Simulation summary

formula & space group & theory & remark & result \\
\hline
orthorhombic Sc2ZrN3 & Immm, No. 71 & r2SCAN & - & conventional cell volume 139.0 Å³; number of formula units Z 2 \\
monoclinic GeSn3Si2N8 & Pm, No. 6 & PBEsol & - & conventional cell volume 191.6 Å³; number of atoms in the cell 14; volume per atom 13.68 Å³ \\
Li3Zn2F7 & Cmc21 & r2SCAN & - & conventional cell volume 484.8 Å³; number of atoms in the cell 48 \\
monoclinic Co2Ag3Al3 & Cm, No. 8 & r2SCAN & doubtful & conventional cell volume (16 atoms) 231.1 Å³ \\
rhombohedral Mg2Cu3P & R-3m, No. 166 & r²SCAN-L & - & conventional cell volume (hexagonal axes, 18 atoms) 253.0 Å³ \\
orthorhombic Fe2OSe2 & Imm2, No. 44 & r2SCAN & - & conventional cell volume 231.1 Å³; number of atoms in the cell 10 \\
tetragonal Ni4BSi & P4/mmm, No. 123 & optB88-vdW & - & conventional cell volume 66.57 Å³; number of atoms in the cell 6 \\
trigonal SiSn & P3m1, No. 156 & r2SCAN & - & conventional cell volume 217.2 Å³; number of formula units Z 4; volume per atom 27.15 Å³ \\
cubic HfPt2Al & Fm-3m, No. 225 & r²SCAN+SOC & - & conventional cell volume (16 atoms) 263.9 Å³ \\
Li2AlGaSe4 & P-42m & r2SCAN & - & conventional cell volume 183.6 Å³; number of formula units Z 1 \\
HfTiO4 & R-3m & SevenNet-l3i5 (machine-learned potential) & - & conventional cell volume (hexagonal axes, 36 atoms) 366.4 Å³ \\
cubic NiAu & Pm-3m, No. 221 & LDA & - & conventional cell volume (2 atoms) 26.45 Å³ \\
Li2Al3O4N & R-3m & r2SCAN & - & conventional cell volume (hexagonal axes) 241.8 Å³; number of formula units Z 3 \\
AlNCl4 & C2/m & rev-vdW-DF2 & - & conventional cell volume (Z = 4) 575.5 Å³ \\
tetragonal Hf4GaSi & I422, No. 97 & r²SCAN+SOC & - & conventional cell volume 228.4 Å³; number of formula units Z 2 \\
rhombohedral CuLaC2O6 & R-3, No. 148 & PBEsol & - & conventional cell volume (hexagonal axes) 351.4 Å³; number of formula units Z 3 \\